r²SCAN run on Ag4RhCa5 (#123) (remark: metallic, and in good metals electrons carry most of the heat) finished: K/G = 2.31, longitudinal sound velocity v_L = 3.73 km s⁻¹, transverse sound velocity = 1.95 km s⁻¹, Debye-averaged speed of sound = 2.18 km s⁻¹, Θ_D = 226 K, minimum phonon thermal conductivity = 0.51 W/m-K
r²SCAN run on Al3Fe5 (#65) finished: imaginary dielectric function ε_2 (interband only) at 3 eV = 10, imaginary dielectric function ε_2 (interband only) at 5 eV = 6.5
MACE-MPA-0 (machine-learned potential) run on ordered Sr0.5Ca0.5O (#164) (remark: without LO-TO splitting) finished: maximum zone-center phonon frequency (no LO-TO splitting) = 492 cm⁻¹
r²SCAN run on Y2Ra3O5Cl2 (#139) finished: hole eff. mass (ab plane) = 1.8 m0
r²SCAN run on Ga6Fe6Er (#71) (remark: 4f moments left out) finished: logarithmic derivative of the magnetic moment with respect to volume = 1.13, bulk modulus of elasticity = 125 GPa
r²SCAN run on ZrGa2-type Al2Ti, -3% biaxial strain in the (100) plane, other dimensions held finished: calculated band-gap energy = 0.00 eV
r2SCAN with HSE06 band edges run on ordered GaSb0.5P0.5 (#122), v_{Ga} defect finished: no. of unpaired e⁻ (charge +1) = 0.00, no. of unpaired e⁻ (charge -1) = 2, no. of unpaired e⁻ (charge -2) = 1, no. of unpaired e⁻ (charge -3) = 0.00
r2SCAN shifted to the HSE06 gap run on WLaN3 (#160) finished: calculated onset–gap separation (E_onset − E_gap) = 1.24 eV, direct-transition absorption onset at α = 10 × 10⁴ cm⁻¹ = 2.78 eV, direct-transition absorption coefficient α(589 nm) = 0.00 per μm, maximum theoretical PV efficiency for a 0.5-micrometer-thick absorber (direct absorption only) = 3.9 %
r2SCAN+rVV10 run on In(101) on TaN-ended TaN(0001) (ε-TaN structure) finished: interfacial work of separation = 1.34 J/m2, work of adhesion (capped at twice the metal surface energy) = 1.03 J/m2, wetting angle θ = 0 degrees, separation between the metal and substrate slabs = 2.27 angstrom
HSEsol run on ZrIn3 (I4/mmm), +2.4% biaxial strain in the (001) plane, other dimensions held finished: calculated band-gap energy = 0.00 eV
r2SCAN+SOC run on LaYCu2Hf4N8 (Amm2) finished: electron effective mass = 0.61 m0
r²SCAN run on YMn4Ga4Al4 (I4/mmm) finished: magnetic moment = 0.85 Bohr magnetons per atom